DFT results

When TeSO6 (space group R-3) is calculated with LDA, the unit-cell volume (hexagonal axes, 24 atoms) is 220.5 Å³ and the volume per atom is 9.188 Å³.
We ran HSE on Be2GeSiN4 (space group No. 26) and found that its volume of the unit cell is 138.9 Å³ and its number of formula units Z is 2.
When SnZnO2 (space group No. 12) is calculated with r²SCAN+D3(BJ), the cell volume V is 208.2 Å³, the number of atoms in the cell is 16 and the volume per atom is 13.01 Å³.
When NaHO (space group No. 36) is calculated with LDA, the volume of the conventional unit cell (12 atoms) is 107.8 Å³.
We ran r²SCAN+rVV10 on CrB-type YGe and found that its cell volume (Z = 4) is 180.1 Å³ and its volume per atom is 22.51 Å³.
We ran r²SCAN on Pb3Cd2O8 (space group No. 186) and found that its cell volume is 386.4 Å³ and its number of atoms in the cell is 26.
We ran GGA-PBEsol on Li4AgAu3S4 (space group No. 12) and found that its conventional cell volume (Z = 2) is 445.7 Å³ and its volume per atom is 18.57 Å³.
We ran SCAN on PdNi3GeSi3 (space group No. 6) and found that its unit-cell volume is 102.4 Å³ and its number of atoms in the cell is 8.